monoclinic TlCu<sub>3</sub>S<sub>2</sub> (space group C2/m, monoclinic) was studied in r²SCAN, where its unit cell volume equals 431.8 Å³ and its number of formula units Z equals 4.
Within r²SCAN, monoclinic BaSr<sub>2</sub>Tl<sub>3</sub>S<sub>3</sub>Cl<sub>3</sub> (space group Cm, monoclinic) is found to have a unit cell volume of 776.1 Å³, a number of formula units Z of 2 and a volume per atom of 32.34 Å³.
Within r2SCANh, tetragonal TlAg<sub>16</sub>Ga<sub>7</sub>B<sub>8</sub>O<sub>32</sub> (space group I-4, tetragonal) is found to have a unit cell volume (128 atoms) of 1454 Å³.
tetragonal YPdPt<sub>2</sub> (space group P4/mmm, tetragonal) was studied in r²SCAN, where its unit cell volume (Z = 1) equals 68.76 Å³.
monoclinic C<sub>12</sub>H<sub>14</sub>Br<sub>2</sub>I<sub>4</sub>N<sub>2</sub>Pb (space group P2<sub>1</sub>/c, monoclinic) was studied in r2SCAN+rVV10, where its unit cell volume (70 atoms) equals 1111 Å³.
orthorhombic La<sub>3</sub>Y<sub>3</sub>Zn<sub>3</sub>AlGa<sub>2</sub> (space group Imm2, orthorhombic) was studied in HISS+SOC, where its unit cell volume equals 603.6 Å³, its number of formula units Z equals 2 and its volume per atom equals 25.15 Å³.
hexagonal PdRuGe (space group P6<sub>3</sub>/mmc, hexagonal) was studied in GGA-PBEsol, where its unit cell volume (Z = 2) equals 84.44 Å³.
cubic CaTiO<sub>3</sub> (space group Pm-3m, cubic) was studied in HSEsol, where its unit cell volume equals 55.50 Å³, its number of atoms in the cell equals 5 and its volume per atom equals 11.10 Å³.
SrAuZn3 (space group I4mm) was studied in r2SCAN+SOC, where its unit cell volume equals 205.2 Å³ and its number of formula units Z equals 2.
Within r2SCAN+D3(BJ), triclinic As<sub>2</sub>SO (space group P-1, triclinic) is found to have a unit cell volume (Z = 2) of 166.4 Å³ and a volume per atom of 20.80 Å³.
Within GGA-PBE, Ca2BiNbO6 (space group P4/mmm) is found to have a unit cell volume (10 atoms) of 151.7 Å³.
Within HSE, rhombohedral BaSrPBr (space group R3m, rhombohedral) is found to have a unit cell volume (hexagonal axes) of 418.4 Å³, a number of formula units Z of 3 and a volume per atom of 34.87 Å³.